Computed values

Q: What does HSE06 give for Ga$_{2}$Ge$_{2}$O$_{7}$ [C2/c]?
A: The unit cell volume is 535.0 Å³, the number of formula units Z is 4 and the volume per atom is 12.16 Å³.

Q: What does r2SCAN give for AlZn$_{2}$Ni$_{5}$B$_{2}$ [P4/mbm]?
A: The volume of the unit cell is 208.4 Å³ and the number of formula units Z is 2.

Task: estimate the r²SCAN+rVV10 result for NbCsB$_{2}$O$_{6}$ [Pmn2$_{1}$].
Answer: volume of the conventional unit cell 289.6 Å³, number of atoms in the cell 20 and volume per atom 14.48 Å³

Q: What does PBEsol give for SnSi$_{5}$C$_{6}$ [P1]?
A: The volume of the unit cell is 138.9 Å³ and the number of formula units Z is 1.

Q: What does r²SCAN+rVV10 give for Al$_{4}$Tb$_{3}$PrCa$_{4}$Te$_{16}$ [P1]?
A: The cell volume V is 990.1 Å³, the number of atoms in the cell is 28 and the volume per atom is 35.36 Å³.

Task: estimate the PBEsol result for Al$_{3}$InN$_{3}$P [Pm].
Answer: cell volume 109.6 Å³, number of formula units Z 1 and volume per atom 13.70 Å³

Task: estimate the PET-MAD-S 1.6 (machine-learned potential) result for GaZn$_{2}$Cu [P4/mmm].
Answer: unit cell volume (4 atoms) 56.75 Å³ and volume per atom 14.19 Å³

Task: estimate the LDA result for Ag2MgGeSe2Te2 [C2].
Answer: unit cell volume (Z = 2) 436.6 Å³

Q: What does r2SCAN give for Ga$_{4}$Rh$_{4}$Sr$_{3}$ [I-43m]?
A: The unit-cell volume is 464.0 Å³ and the number of formula units Z is 2.

Q: What does PET-OMAD-S (machine-learned potential) give for SnKS$_{2}$ [R-3m]?
A: The cell volume (hexagonal axes) is 297.3 Å³ and the number of formula units Z is 3.

Task: estimate the r2SCAN result for MoMnLiO$_{4}$F [C2/c].
Answer: volume of the conventional unit cell (Z = 4) 434.2 Å³

Task: estimate the LDA result for Bi$_{4}$CaSrBa$_{2}$Li$_{4}$ [C2/m].
Answer: unit cell volume 677.3 Å³ and number of formula units Z 2

Task: estimate the PBE result for Zn$_{6}$AgAu [R-3m].
Answer: cell volume V (hexagonal axes, 24 atoms) 374.3 Å³ and volume per atom 15.59 Å³

Task: estimate the PET-OMAD-S (machine-learned potential) result for NbO$_{2}$ (niobium dioxide) [I4$_{1}$/amd].
Answer: volume of the conventional unit cell (12 atoms) 140.5 Å³

Task: estimate the r2SCAN result for ScFe$_{2}$CaN$_{3}$ [P-4m2].
Answer: volume of the unit cell 92.68 Å³ and number of atoms in the cell 7

Task: estimate the r²SCANh result for ReTlO$_{3}$ [C2/c].
Answer: conventional cell volume 634.8 Å³ and number of atoms in the cell 40

Q: What does r2SCAN give for NaKO [Cmmm]?
A: The cell volume (Z = 4) is 247.7 Å³.

Task: estimate the PET-OMat-S (machine-learned potential) result for γ-copper iodide.
Answer: cell volume V (8 atoms) 222.8 Å³

Task: estimate the MACE-MPA-0 (machine-learned potential) result for Ni$_{8}$AuPtV$_{2}$ [P-4m2].
Answer: unit cell volume (12 atoms) 147.4 Å³

Task: estimate the r²SCAN+D3(BJ) result for Sn$_{3}$HfS$_{6}$Se$_{2}$ [P3m1].
Answer: conventional cell volume 284.2 Å³, number of atoms in the cell 12 and volume per atom 23.68 Å³

Q: What does r2SCAN give for Sn$_{3}$GaMg$_{2}$ [P4/mmm]?
A: The unit-cell volume is 140.4 Å³ and the number of formula units Z is 1.

Q: What does TM give for GaSc$_{4}$B$_{3}$O$_{12}$ [P-1]?
A: The volume of the unit cell is 230.4 Å³, the number of atoms in the cell is 20 and the volume per atom is 11.52 Å³.

Task: estimate the HSE06 result for SiSe$_{2}$ (silicon diselenide) [C2/c].
Answer: unit cell volume 1247 Å³ and number of formula units Z 16

Task: estimate the PBEsol result for PtSi$_{2}$ [Pnnm].
Answer: unit cell volume (Z = 2) 94.45 Å³